Crystal, Functional, Valence band offset Ev(AgNbO3) − Ev(BaSnO3) [eV], Calculated bandgap of AgNbO3 [eV], Calculated bandgap of BaSnO3 [eV]
"AgNbO3/BaSnO3 interface, strained to PrScO3 (001)", a dielectric-dependent hybrid+SOC, 1.28, 2.21, 3.55